Computed values

ZnCo3Fe8O16 (space group P-4m2); r²SCAN+U; energy above the hull (EAH) 8 meV/atom; ρ 5.20 g/cm3
HgBe3STe3 (space group Amm2); MACE-MPA-0 (machine-learned potential); min. optical phonon freq. at Γ (imag. as negative) 27.38 cm-1
BaZn2(PO4)2 (space group P21/c), Zn vacancy, site 4e at 0.43 0.07 0.71, in the growth that favours it most; r²SCAN with HSE06 band edges; energy of defect formation with the Fermi level at the gap centre 1.65 eV
zinc aluminate (100) [Fd-3m] deposited on NaInSe2(10-14) [R-3m]; r²SCAN+rVV10 with HSE06 band edges; conduction band step from NaInSe2 to ZnAl2O4 2.33 eV
monoclinic intermetallic HfZn2Al5 (space group C2/m, #12); r2SCAN meta-GGA; 5d orbital population per Hf atom (occupied states) 3.6; mean energy of the filled hafnium 5d states measured from the Fermi level -2.53 eV; 3d orbital population per Zn atom (occupied states) 9.9; mean energy of the filled zinc 3d states measured from the Fermi level -7.90 eV; 3p orbital population per Al atom (occupied states) 2.4; mean energy of the filled aluminum 3p states measured from the Fermi level -3.94 eV
monoclinic Ca6K2Si4O15 (space group P2/c, #13), Ca_K center; r²SCAN with HSE06 band edges (remark: further charges may be stable); no. of unpaired e⁻ (charge +1) 0.00; no. of unpaired e⁻ (charge 0) 1
Ba4AgAuO6 (space group Cmcm), Ag on Ba's site, site 8e at 0.35 0 0; r²SCAN with HSE06 band edges; acceptor ionization energy (0/-) 0.66 eV; trap depth E_c − E_t (0/-) 2.40 eV; trap level E_t − E_v (-/3-) 2.27 eV; trap depth E_c − E_t (-/3-) 0.79 eV
hexagonal praseodymium cadmium phosphide PrCd3P3 (space group P63/mmc, #194); r2SCAN meta-GGA; average on-site IFC (Pr) 92 N/m; average on-site IFC (Cd) 79 N/m; average on-site IFC (P) 124 N/m
amorphous Y2O3, Zr on Y's site, mean over sites; HSE06 hybrid DFT (remark: this method failed its lab check; a learned potential made the glass; the carrier often lies away from the defect); trap level E_t − E_v (+/-) 4.77 eV; trap depth E_c − E_t (+/-) 0.43 eV
Tl2Se3 (space group Cc); r2SCAN meta-GGA; average volume per atom 29.8 Å³ per atom
Sr3Al2Sn2 (space group Immm), electrons; r²SCAN with spin–orbit coupling (remark: The undoped crystal's own electrons and holes change the coefficient by 10 μV/K or more up to 10²¹ per cm³ at 300 K, up to 10²¹ at 600 K and up to 10²¹ at 900 K, and the second set's often at heavier doping and lower temperature too. Those values hang on the overlap, and on giving electrons and holes the same relaxation time. r2SCAN can close a real gap. HSE06 gives these bands no gap); maximum power factor divided by relaxation time at 600 K 0.33 ×10¹⁰ W/(m K² s); maximum power factor divided by relaxation time at 900 K 1.0 ×10¹⁰ W/(m K² s)
Li2TlCeBr6 (space group R3); r²SCAN+U; energy above the hull (EAH) 50 meV/atom; ρ 4.55 g/cm3
C26H16 (space group P-1), at 2 GPa; r²SCAN+D3(BJ); min. optical phonon freq. at Γ (imag. as negative) 61.35 cm-1
rhombohedral intermetallic La3Pd7Au2 (space group R-3m, #166); r2SCAN meta-GGA; shortest Pd–Pd bond length 2.73 Å; shortest Pd–Au bond length 2.79 Å; shortest La–Pd bond length 3.11 Å; shortest La–Au bond length 3.18 Å
tetragonal Sr2Ba2P2O (space group I4/mmm, #139), valence-band holes; HSE06 with spin–orbit coupling; Seebeck coefficient α for a doping density of 1e+18/cm³ at 300 K 411 μV/K; Seebeck coefficient α for a doping density of 1e+19/cm³ at 300 K 226 μV/K; Seebeck coefficient α for a doping density of 1e+20/cm³ at 300 K 104 μV/K; Seebeck coefficient α for a doping density of 1e+21/cm³ at 300 K 43 μV/K
orthorhombic yttrium zirconium antimonide Y3ZrSb4 (space group Cmmm, #65); r²SCAN+rVV10; ε″ (interband, 3 eV) 12; ε″ (interband, 5 eV) 10
cubic magnesium indium sulfide MgIn5S8 (space group F-43m, #216); r2SCAN meta-GGA; elastic tensor component C11 79.3 GPa; elastic tensor component C12 60.2 GPa; elastic tensor component C44 26.8 GPa
Ag2YAsO4 (space group P2/m); DFT-LDA; theoretical bandgap 0.00 eV
monoclinic cesium calcium mercury bromide CsCaHgBr5 (space group C2/c, #15); r²SCAN+rVV10; energy above the hull (EAH) 48 meV/atom; cohesion energy 2.96 eV atom⁻¹; ρ 4.35 g/cm3; formation energy E_f calculated with spin–orbit coupling (SOC) -1.563 eV atom⁻¹
tetragonal Al2CdGeN4 (space group I-42m, #121); N12; bulk modulus 186 GPa
rhombohedral Ba6AsP3 (space group R3, #146); r²SCAN+rVV10 and r²SCAN; electron Fröhlich parameter α_e 0.939; polaron binding energy for electrons 25 meV; polaron mass for electrons 0.34 m₀; average LO phonon energy 26 meV
Ag3Sn2Si3P6 (space group I-43m), at 300 K; r2SCAN meta-GGA; phonon thermal conductivity of the isotopically pure crystal 1.2 W/(m K); constant-volume heat capacity 1.80 MJ/(m³ K); anharmonic phonon line width in % of frequency (heat-capacity-weighted average) 2.4; size of cubic forces relative to harmonic forces in per cent for classical thermal motion 17
(110)-oriented tetragonal strontium calcium telluride Sr4CaTe5 surface (space group I4/mmm, #139), Sr4CaTe5-terminated, with Sr4CaTe5 beneath, from the bulk band edges; HSE06 hybrid DFT; E_vac − E_CBM 2.46 eV
MgSi(P0.75As0.25)2 (space group I-42d, #122), disordered solid solution; r2SCAN meta-GGA; average volume per atom 21.4 Å³ per atom